- ZnBeGe2N4 [I-4]: r2SCAN cell volume per atom 10.2 Å³ per atom
- Mg₃In₂Ga [Cmmm]: r2SCAN cell volume per atom 21.3 Å³ per atom